Simulation summary

We ran DFT (r2SCAN) on a pair made of a substitutional P dopant and a substitutional Sn dopant in carbon (Fd-3m) and found that its metastable (1+/0) thermodynamic transition level above the valence band edge is 3.59 eV.